Computed values

| compound | symmetry | functional | result |
|---|---|---|---|
| orthorhombic NbFe2B | Cmcm | r2SCAN | niobium electric field gradient (Vzz) 3.98 ×10²¹ V/m²; niobium electric field gradient (EFG) asymmetry parameter 0.55; abs(CQ) for Nb 30.8 MHz; highest nuclear quadrupole resonance frequency of niobium 5.00 MHz; iron electric field gradient (Vzz) 1.80 ×10²¹ V/m²; iron electric field gradient (EFG) asymmetry parameter 0.88 |
| ZrTa2 | P63/mmc | r2SCAN | zirconium electric field gradient (Vzz) -0.64 ×10²¹ V/m²; zirconium electric field gradient (EFG) asymmetry parameter 0.00; abs(CQ) for Zr 2.71 MHz; highest nuclear quadrupole resonance frequency of zirconium 0.813 MHz |
| tetragonal La2NiIr4P3 | P-4m2 | r2SCAN | lanthanum electric field gradient (Vzz) -2.16 ×10²¹ V/m²; abs(CQ) for La 10.8 MHz; highest nuclear quadrupole resonance frequency of lanthanum 2.31 MHz; nickel electric field gradient (Vzz) -1.21 ×10²¹ V/m²; nickel electric field gradient (EFG) asymmetry parameter 0.00 |
| monoclinic KAl9O14 | P2_1/c | r2SCAN | potassium electric field gradient (Vzz) 2.27 ×10²¹ V/m²; potassium electric field gradient (EFG) asymmetry parameter 0.55; abs(CQ) for K 3.31 MHz; highest nuclear quadrupole resonance frequency of potassium 1.73 MHz |
| cubic Pd3AgB | Pm-3m | r2SCAN | palladium electric field gradient (Vzz) 0.62 ×10²¹ V/m²; palladium electric field gradient (EFG) asymmetry parameter 0.00; abs(CQ) for Pd 9.96 MHz; highest nuclear quadrupole resonance frequency of palladium 2.99 MHz; silver electric field gradient (Vzz) 0.00 ×10²¹ V/m²; boron electric field gradient (Vzz) 0.00 ×10²¹ V/m² |
| V5CP2 | Pbam | r2SCAN | carbon electric field gradient (Vzz) -1.10 ×10²¹ V/m²; carbon electric field gradient (EFG) asymmetry parameter 0.49; phosphorus electric field gradient (Vzz) 2.04 ×10²¹ V/m²; phosphorus electric field gradient (EFG) asymmetry parameter 0.76 |
| tetragonal LiAgO2 | P4_2/mmc | r2SCAN | oxygen electric field gradient (Vzz) -14.2 ×10²¹ V/m²; oxygen electric field gradient (EFG) asymmetry parameter 0.31; abs(CQ) for O 8.80 MHz; highest nuclear quadrupole resonance frequency of oxygen 2.59 MHz |
| Ca2MgAgN | P4/mmm | r2SCAN | calcium electric field gradient (Vzz) -7.77 ×10²¹ V/m²; calcium electric field gradient (EFG) asymmetry parameter 0.21; abs(CQ) for Ca 7.66 MHz; highest nuclear quadrupole resonance frequency of calcium 1.64 MHz; magnesium electric field gradient (Vzz) -4.79 ×10²¹ V/m²; magnesium electric field gradient (EFG) asymmetry parameter 0.00 |
| tetragonal Sr2RuCuN | P4/mmm | r2SCAN | nitrogen electric field gradient (Vzz) -5.75 ×10²¹ V/m²; nitrogen electric field gradient (EFG) asymmetry parameter 0.00; abs(CQ) for N 2.84 MHz; highest nuclear quadrupole resonance frequency of nitrogen 2.13 MHz |
| orthorhombic TmPtAl | Pnma | r2SCAN | aluminum electric field gradient (Vzz) -1.21 ×10²¹ V/m²; aluminum electric field gradient (EFG) asymmetry parameter 0.79; abs(CQ) for Al 4.29 MHz; highest nuclear quadrupole resonance frequency of aluminum 1.18 MHz |
| monoclinic Ga3AsTe2Se | Cm | r2SCAN+rVV10 | arsenic electric field gradient (Vzz) 1.99 ×10²¹ V/m²; arsenic electric field gradient (EFG) asymmetry parameter 0.31; abs(CQ) for As 15.0 MHz; highest nuclear quadrupole resonance frequency of arsenic 7.59 MHz; selenium electric field gradient (Vzz) -34.9 ×10²¹ V/m²; selenium electric field gradient (EFG) asymmetry parameter 0.40 |
| tetragonal YScMgRu | P4mm | r2SCAN | yttrium electric field gradient (Vzz) -0.82 ×10²¹ V/m²; yttrium electric field gradient (EFG) asymmetry parameter 0.00; scandium electric field gradient (Vzz) 1.93 ×10²¹ V/m²; scandium electric field gradient (EFG) asymmetry parameter 0.00; abs(CQ) for Sc 10.3 MHz; highest nuclear quadrupole resonance frequency of scandium 2.20 MHz |
| tetragonal Ba4Sb2F | I4/mmm | r2SCAN+rVV10 | antimony electric field gradient (Vzz) -5.68 ×10²¹ V/m²; antimony electric field gradient (EFG) asymmetry parameter 0.00; abs(CQ) for Sb 74.6 MHz; highest nuclear quadrupole resonance frequency of antimony 22.4 MHz; fluorine electric field gradient (Vzz) 1.66 ×10²¹ V/m²; fluorine electric field gradient (EFG) asymmetry parameter 0.00 |
| C4H10Cl2N2NiO2 | P21/c | r2SCAN+rVV10 | chlorine electric field gradient (Vzz) 6.70 ×10²¹ V/m²; chlorine electric field gradient (EFG) asymmetry parameter 0.19; abs(CQ) for Cl 13.2 MHz; highest nuclear quadrupole resonance frequency of chlorine 6.66 MHz |
| Mg8Ag2Au | C2/m | r2SCAN | silver electric field gradient (Vzz) 2.80 ×10²¹ V/m²; silver electric field gradient (EFG) asymmetry parameter 0.53 |
| Ba2Zn5Si | Cmcm | r2SCAN | silicon electric field gradient (Vzz) -1.71 ×10²¹ V/m²; silicon electric field gradient (EFG) asymmetry parameter 0.36 |
| monoclinic C14H19NO3 | P2_1 | r2SCAN+rVV10 | nitrogen electric field gradient (Vzz) -7.72 ×10²¹ V/m²; nitrogen electric field gradient (EFG) asymmetry parameter 0.12; abs(CQ) for N 3.81 MHz; highest nuclear quadrupole resonance frequency of nitrogen 2.98 MHz |
| monoclinic SrAgCrTe3 | P2_1/m | r2SCAN+rVV10 | silver electric field gradient (Vzz) 1.17 ×10²¹ V/m²; silver electric field gradient (EFG) asymmetry parameter 0.35; strontium electric field gradient (Vzz) 2.39 ×10²¹ V/m²; strontium electric field gradient (EFG) asymmetry parameter 0.37; abs(CQ) for Sr 17.6 MHz; highest nuclear quadrupole resonance frequency of strontium 2.90 MHz |
| trigonal CsRb3Cr2O8 | P-3m1 | r2SCAN | cesium electric field gradient (Vzz) -19.8 ×10²¹ V/m²; cesium electric field gradient (EFG) asymmetry parameter 0.00; abs(CQ) for Cs 1.64 MHz; highest nuclear quadrupole resonance frequency of cesium 0.351 MHz; chromium electric field gradient (Vzz) -0.50 ×10²¹ V/m²; chromium electric field gradient (EFG) asymmetry parameter 0.00 |
| orthorhombic Zr2PdN | Cmcm | r2SCAN | nitrogen electric field gradient (Vzz) 0.47 ×10²¹ V/m²; nitrogen electric field gradient (EFG) asymmetry parameter 0.29; abs(CQ) for N 0.231 MHz; highest nuclear quadrupole resonance frequency of nitrogen 0.190 MHz |
| monoclinic NiRhSe4 | P2/m | r2SCAN+rVV10 | nickel electric field gradient (Vzz) 2.12 ×10²¹ V/m²; nickel electric field gradient (EFG) asymmetry parameter 0.14; abs(CQ) for Ni 8.32 MHz; highest nuclear quadrupole resonance frequency of nickel 4.17 MHz; rhodium electric field gradient (Vzz) 3.45 ×10²¹ V/m²; rhodium electric field gradient (EFG) asymmetry parameter 0.39 |
| orthorhombic Sr2ZnP | Amm2 | r2SCAN+rVV10 | zinc electric field gradient (Vzz) 2.02 ×10²¹ V/m²; zinc electric field gradient (EFG) asymmetry parameter 0.81; abs(CQ) for Zn 5.95 MHz; highest nuclear quadrupole resonance frequency of zinc 1.62 MHz; phosphorus electric field gradient (Vzz) -3.24 ×10²¹ V/m²; phosphorus electric field gradient (EFG) asymmetry parameter 0.50 |
| tetragonal BaIr2Sn2 | I4/mmm | r2SCAN | barium electric field gradient (Vzz) 13.5 ×10²¹ V/m²; barium electric field gradient (EFG) asymmetry parameter 0.00; abs(CQ) for Ba 77.1 MHz; highest nuclear quadrupole resonance frequency of barium 38.5 MHz; tin electric field gradient (Vzz) -5.03 ×10²¹ V/m²; tin electric field gradient (EFG) asymmetry parameter 0.00 |
| orthorhombic Sr4MnTiO8 | Cmmm | r2SCAN+U | manganese electric field gradient (Vzz) -1.16 ×10²¹ V/m²; manganese electric field gradient (EFG) asymmetry parameter 0.04; abs(CQ) for Mn 9.24 MHz; highest nuclear quadrupole resonance frequency of manganese 2.77 MHz; titanium electric field gradient (Vzz) -2.16 ×10²¹ V/m²; titanium electric field gradient (EFG) asymmetry parameter 0.02 |